Simulation summary

When AgMg (110)/N-terminated tungsten carbide-type TaN (0001) is calculated with r2SCAN+rVV10 (remark: this method failed its lab check), the separation work is 3.30 J/m2, the metal–substrate work of adhesion W$_a$ (not exceeding 2σ_metal) is 2.18 J/m2 and the θ$_c$ is 0 degrees.
We ran r2SCAN+rVV10 on Pm-3m BaNbO3(110) on Pm-3m YZn(110) and found that its ideal work of separation (W$_{sep}$) is 1.73 J/m2, its minimum atom–atom distance between film and substrate is 2.11 Å and its CPD is -0.729 eV.
When hexagonal SrTa$_4$O$_{11}$ (11-22) with a TiSi$_2$ (001) [Cmcm] overlayer is calculated with r2SCAN+rVV10 (remark: this method failed a lab check: work of separation), the ideal work of separation (W$_{sep}$) is 1.23 J/m2.
We ran r2SCAN+rVV10 on cubic GaAs (111)B with a trigonal AgScSe$_2$ (0001) overlayer and found that its ideal work of separation (W$_{sep}$) is 1.02 J/m2, its minimum atom–atom distance between film and substrate is 2.46 Å and its interface dipole is -1.88 eV.